crystal & space group & method & result \\
\hline
Fe(SO4)F & C2/c & r2SCAN+U & magnetic moment 0.00 μB/formula unit \\
Na$_5$LiB$_2$P$_4$ & #4 & r2SCAN+rVV10 & net moment per formula unit 0.00 μB \\